Ge(111)–CoSn₂ interface; DFT-r2SCAN; specific interfacial energy 0.71 J m⁻²
Bi2WO6 (space group Pca21); DFT-r2SCAN; max. thickness-shear k² 42.9 %; highest e31,f under substrate clamping 2.44 C/m²; energy harvesting figure of merit in the optimum orientation 15.0 GPa
TaW₃S₇Se (space group #6), neutral Cuᵢ center, supercell of 24 atoms; BEEF-vdW; DOS within ~0.4 eV of EF 0.138 states/eV per atom
BaSnGeO₅ (space group #15); DFT-r2SCAN; principal EFG component Vzz at the Ba site 17.7 ×10²¹ V/m²; Ba-site field-gradient asymmetry parameter 0.45; Ba NQCC (absolute value) 101 MHz; highest-frequency Ba NQR line 52.1 MHz; principal EFG component Vzz at the Sn site -19.1 ×10²¹ V/m²; Sn-site field-gradient asymmetry parameter 0.57
CaMn3Ga4O12 (space group Im-3); r²SCAN+U (remark: metallic, and in good metals electrons carry most of the heat); Pugh's ratio B/G 2.31; speed of sound (longitudinal) 7.61 km/s; transverse elastic wave velocity vt 3.99 km/s; Debye sound velocity vD 4.46 km/s; ΘD 616 K; κL,min 1.9 W/m·K
C24H38N4NiO4P2S4 (space group P-1); r²SCAN+rVV10; magnetization M 0.03 μB per atom
Zr2Al4C5 (space group R-3m), electrons; r²SCAN + SOC (remark: The undoped crystal's own electrons and holes change the coefficient by 10 μV/K or more up to 10²¹ per cm³ at 300 K, up to 10²¹ at 600 K and up to 10²¹ at 900 K, and the second set's often at heavier doping and lower temperature too. Those values hang on the overlap, and on giving electrons and holes the same relaxation time. r2SCAN can close a real gap. HSE06 gives these bands no gap); Seebeck coefficient S at room temperature and doping concentration 1e+18 cm⁻³ -3 μV K⁻¹; Seebeck coefficient S at room temperature and doping concentration 1e+19 cm⁻³ -3 μV K⁻¹; Seebeck coefficient S at room temperature and doping concentration 1e+20 cm⁻³ -3 μV K⁻¹; Seebeck coefficient S at room temperature and doping concentration 1e+21 cm⁻³ -4 μV K⁻¹
A15 Cr₃Si, -3.6% equibiaxial strain in (001), other strain components zero; revTPSS; DOS within ~0.2 eV of EF 0.596 states/eV per atom; E_strained − E_unstrained 67.88 meV per atom; average of the two in-plane principal stresses (tension taken as positive) -29.63 GPa